{"compound": "MgCaO2", "space_group": "R-3m", "method": "DFT (PBE)", "cell volume V (hexagonal axes, 12 atoms) [Å³]": 143.8}
{"compound": "Ga2TeSe", "space_group": "C2/m", "method": "PET-OMAD-S+D3(BJ) (machine-learned potential)", "cell volume [Å³]": 818.1, "number of atoms in the cell": 32}
{"compound": "K2MgH4", "space_group": "I4/mmm", "method": "r2SCAN meta-GGA", "cell volume V [Å³]": 274.7, "number of formula units Z": 2}
{"compound": "MgGa2GeN4", "space_group": "I-42m", "method": "r2SCAN+rVV10", "cell volume V (Z = 2) [Å³]": 184.0, "volume per atom [Å³]": 11.50}
{"compound": "Ir2C", "space_group": "Pnnm", "method": "HISS", "unit-cell volume (6 atoms) [Å³]": 70.20}
{"compound": "CuPt-ordered InP0.5As0.5", "method": "DFT (PBEsol)", "cell volume V (hexagonal axes, 12 atoms) [Å³]": 321.1, "volume per atom [Å³]": 26.76}
{"compound": "Al2AsP", "space_group": "C222", "method": "DFT (PBEsol)", "volume of the conventional unit cell [Å³]": 518.5, "number of formula units Z": 6}
{"compound": "Ag2P", "space_group": "P6/mmm", "method": "r2SCAN meta-GGA", "cell volume V (Z = 1) [Å³]": 52.62}
{"compound": "Hf20Ag3AuSn12", "space_group": "P-31m", "method": "r2SCAN meta-GGA", "unit-cell volume (36 atoms) [Å³]": 754.6, "volume per atom [Å³]": 20.96}
{"compound": "NbS2Br2", "space_group": "C2/m", "method": "HSEsol", "unit cell volume (20 atoms) [Å³]": 507.2}
{"compound": "Mg2ZrAu2Ga2", "space_group": "C2/m", "method": "r2SCAN meta-GGA", "cell volume (14 atoms) [Å³]": 261.9, "volume per atom [Å³]": 18.71}
{"compound": "NaLi5As2", "space_group": "P4/nmm", "method": "r2SCAN meta-GGA", "unit cell volume [Å³]": 245.8, "number of formula units Z": 2}
{"compound": "Cd2PdCl8", "space_group": "C2/m", "method": "r2SCAN+rVV10", "cell volume [Å³]": 556.8, "number of atoms in the cell": 22, "volume per atom [Å³]": 25.31}
{"compound": "Mg3ZnAl", "space_group": "C2/m", "method": "r2SCAN meta-GGA", "volume of the conventional unit cell [Å³]": 398.2, "number of atoms in the cell": 20, "volume per atom [Å³]": 19.91}
{"compound": "Ni5Mn7F24", "space_group": "P312", "method": "r2SCAN+U", "volume of the unit cell (36 atoms) [Å³]": 431.6}
{"compound": "Sr24Nb15TeO64", "space_group": "R3m", "method": "r2SCAN meta-GGA", "volume of the conventional unit cell (hexagonal axes) [Å³]": 4902, "number of atoms in the cell": 312}
{"compound": "Cu3Sn", "space_group": "Immm", "method": "SevenNet-0 (machine-learned potential)", "unit cell volume [Å³]": 115.5, "number of atoms in the cell": 8}
{"compound": "AcRh2Sn2", "space_group": "P4/nmm", "method": "r2SCAN meta-GGA", "cell volume V (Z = 2) [Å³]": 226.6}
{"compound": "Hg2Zn3S4Se", "space_group": "Cm", "method": "PET-MAD-S 1.6+D3(BJ) (machine-learned potential)", "cell volume V [Å³]": 443.9, "number of formula units Z": 2}
{"compound": "MgZnSSe", "space_group": "Pmm2", "method": "r2SCAN meta-GGA", "unit cell volume [Å³]": 90.78, "number of formula units Z": 1}
{"compound": "BaCaAu4O8", "space_group": "I-4", "method": "HSE06 hybrid DFT", "volume of the unit cell [Å³]": 396.2, "number of formula units Z": 2, "volume per atom [Å³]": 14.15}
{"compound": "CsCrF7", "space_group": "R3", "method": "r2SCAN+rVV10", "volume of the unit cell (hexagonal axes, Z = 3) [Å³]": 402.6, "volume per atom [Å³]": 14.91}
{"compound": "ordered Mg0.5Hg0.5S", "space_group": "P-4m2", "method": "r2SCANh", "cell volume V [Å³]": 96.44, "number of atoms in the cell": 4}
{"compound": "BaSrLi", "space_group": "I4mm", "method": "r2SCAN+rVV10", "volume of the unit cell [Å³]": 284.1, "number of formula units Z": 2}
{"compound": "PbSnSSe", "space_group": "P4/mmm", "method": "DFT (PBEsol)", "volume of the conventional unit cell (4 atoms) [Å³]": 103.9}
{"compound": "GdMgAg2", "space_group": "Fm-3m", "method": "r2SCAN meta-GGA", "volume of the conventional unit cell [Å³]": 345.3, "number of formula units Z": 4, "volume per atom [Å³]": 21.58}
{"compound": "IrCuO4", "space_group": "I41md", "method": "r2SCAN meta-GGA", "unit-cell volume [Å³]": 243.2, "number of atoms in the cell": 24, "volume per atom [Å³]": 10.13}
{"compound": "YCuMgS3", "space_group": "Cmcm", "method": "HSE06 hybrid DFT", "cell volume (Z = 4) [Å³]": 433.4, "volume per atom [Å³]": 18.06}
{"compound": "Ru3RhCo6", "space_group": "P3m1", "method": "DFT (PBEsol)", "remark": "doubtful", "conventional cell volume (10 atoms) [Å³]": 117.2, "volume per atom [Å³]": 11.72}
{"compound": "Zr25Te48", "space_group": "P-31m", "method": "r2SCAN meta-GGA", "unit-cell volume (73 atoms) [Å³]": 2331}
{"compound": "A15 Nb3Te", "method": "vdW-DF3-opt2", "conventional cell volume [Å³]": 145.8, "number of atoms in the cell": 8}
{"compound": "PtTe5", "space_group": "Cmmm", "method": "r2SCAN meta-GGA", "unit cell volume [Å³]": 377.9, "number of atoms in the cell": 12}